When W2Si (space group I4/mcm, No. 140) is calculated with r2SCAN, the unit cell volume is 172.9 Å³, the number of atoms in the cell is 12 and the volume per atom is 14.41 Å³.

We ran r2SCAN on BaPtAg3 (space group I4mm, No. 107) and found that its unit cell volume (10 atoms) is 232.8 Å³.

When Li5MgSbTe2 (space group P3m1) is calculated with r²SCAN+rVV10, the unit cell volume is 209.9 Å³, the number of atoms in the cell is 9 and the volume per atom is 23.32 Å³.

When YAg2GaS4 (space group I-4, No. 82) is calculated with MS-B86bl, the unit cell volume is 392.3 Å³, the number of atoms in the cell is 16 and the volume per atom is 24.52 Å³.

When ZrTa2SnC2 (space group R-3m, No. 166) is calculated with r2SCAN, the unit cell volume (hexagonal axes, 72 atoms) is 1102 Å³.

When PtAgCuAl (space group Pmmm, No. 47) is calculated with PBE, the unit cell volume is 59.54 Å³, the number of atoms in the cell is 4 and the volume per atom is 14.89 Å³.

When TiSi (space group P2_1, No. 4) is calculated with r2SCAN, the unit cell volume is 119.0 Å³, the number of formula units Z is 4 and the volume per atom is 14.88 Å³.

We ran PBEsol on La3AlS6 (space group R3, No. 146) and found that its unit cell volume (hexagonal axes) is 740.1 Å³, its number of atoms in the cell is 30 and its volume per atom is 24.67 Å³.

We ran r2SCAN on HfRuPtSi2 (space group I-4m2, No. 119) and found that its unit cell volume (Z = 2) is 153.8 Å³.

When alpha-NbO2 is calculated with vdW-DF-cx, the unit cell volume (Z = 32) is 1121 Å³.

When Sn4FeAl2O (space group P-3m1) is calculated with SevenNet-l3i5 (machine-learned potential), the unit cell volume (Z = 1) is 154.7 Å³.

We ran r2SCAN on Sc2Ti2O7 (space group Fd-3m, No. 227) and found that its unit cell volume (Z = 8) is 946.5 Å³.